DFT results

formula	space group	method	result
CGe4SiSn2	No. 42	r²SCAN	cell volume V 701.0 Å³; number of atoms in the cell 32
CoFeGeV	No. 99	GGA-PBEsol	unit-cell volume 46.29 Å³; number of atoms in the cell 4
Cd4S2SeTe	No. 8	MACE-MPA-0 (machine-learned potential)	unit cell volume 474.4 Å³; number of atoms in the cell 16
Ac6MnSi2S14	P3	r2SCAN+rVV10	volume of the conventional unit cell (23 atoms) 576.4 Å³